Computed values

Calculations on Cl4H2Sn2 (space group No. 14) with rVV10 yield a unit cell volume (Z = 2) of 391.5 Å³. Calculations on Al6Nb2Ni3Rh (space group No. 107) with SG4 yield a unit cell volume (Z = 2) of 324.7 Å³. With PET-OMat-S (machine-learned potential), we obtain for CuGa2HfPd (space group No. 119) a unit cell volume of 162.8 Å³, a number of atoms in the cell of 10 and a volume per atom of 16.28 Å³. Calculations on F2Ge3Se5 (space group No. 4) with HSE06+D3 yield a cell volume of 957.2 Å³, a number of atoms in the cell of 40 and a volume per atom of 23.93 Å³. With DFT-LDA, we obtain for SiTe3 (space group P4/mmm) a unit cell volume of 109.6 Å³, a number of formula units Z of 1 and a volume per atom of 27.41 Å³. With r2SCAN meta-GGA, we obtain for CaPb2Pd (space group No. 63) a unit-cell volume of 403.7 Å³, a number of formula units Z of 4 and a volume per atom of 25.23 Å³. With r2SCAN meta-GGA, we obtain for Ti3V2Ga6 (space group Pmmn) a unit cell volume (22 atoms) of 340.1 Å³. With r2SCAN meta-GGA, we obtain for Au4Ge2Zn (space group No. 123) a cell volume of 127.0 Å³ and a number of atoms in the cell of 7. With r2SCAN meta-GGA, we obtain for Pt2Yb5 (space group No. 15) a volume of the unit cell (28 atoms) of 748.4 Å³ and a volume per atom of 26.73 Å³. With DFT (PBEsol), we obtain for Ca2FeN2 (space group No. 12) (remark: not the ground state) a unit cell volume (20 atoms) of 294.8 Å³. Calculations on BaHoCo4O7 (space group Cmc21) with r2SCAN+U yield a unit cell volume of 708.8 Å³, a number of atoms in the cell of 52 and a volume per atom of 13.63 Å³. With r2SCAN meta-GGA, we obtain for Fe6NPd2 (space group No. 225) a volume of the unit cell (Z = 4) of 433.8 Å³ and a volume per atom of 12.05 Å³. With r2SCAN meta-GGA, we obtain for H4MgNa2 (space group No. 139) a unit-cell volume (Z = 2) of 171.6 Å³. Calculations on SSeSn4Te2 (space group No. 6) with r2SCAN meta-GGA yield a unit cell volume (8 atoms) of 244.4 Å³ and a volume per atom of 30.54 Å³. With r2SCAN+rVV10, we obtain for Bi16Ge16PdTe47 (space group No. 1) a unit cell volume of 2703 Å³ and a number of formula units Z of 1. Calculations on MoGe (space group Pnma) with r2SCAN meta-GGA yield a cell volume V (8 atoms) of 128.9 Å³.